Calculated properties

compound, space group, functional, result
CuMn₂O₅, "Cc, No. 9", r²SCAN+U, elastic constant (C46) 1.4 GPa
RhPt3Bi4, P2/m, r2SCAN meta-GGA, elastic constant (C11) 210 GPa; elastic constant (C12) 87.2 GPa; elastic constant (C13) 87.5 GPa; elastic constant (C22) 156 GPa; elastic constant (C23) 104 GPa; elastic constant (C33) 157 GPa
Zr₃CoBi, "P2₁/m, No. 11", r2SCAN meta-GGA, elastic constant (C46) -7.9 GPa
BaAg₂S₂, "I4/mmm, No. 139", r2SCAN meta-GGA, elastic constant (C11) 106 GPa; elastic constant (C12) 35.2 GPa; elastic constant (C13) 40.1 GPa; elastic constant (C33) 97.3 GPa; elastic constant (C44) 16.6 GPa; elastic constant (C66) 24.3 GPa
double perovskite Ca₂FeMoO₆, -, r²SCAN+U, elastic constant (C44) 86.8 GPa; elastic constant (C55) 67.4 GPa; elastic constant (C66) 58.2 GPa; elastic constant (C15) 15.7 GPa; elastic constant (C25) 0.7 GPa; elastic constant (C35) 4.4 GPa
PdSe₆Br₂, "P1̄, No. 2", r²SCAN+rVV10, elastic constant (C11) 21.8 GPa; elastic constant (C12) 14.0 GPa; elastic constant (C13) 9.5 GPa; elastic constant (C22) 38.2 GPa; elastic constant (C23) 21.2 GPa; elastic constant (C33) 71.7 GPa
C₁₃H₁₁NO₅, "P1̄, No. 2", r²SCAN+rVV10, elastic constant (C45) 1.5 GPa; elastic constant (C46) 1.5 GPa; elastic constant (C56) 1.0 GPa
Ca₂WMoO₆, "C2/m, No. 12", r²SCAN+U, elastic constant (C46) -31.0 GPa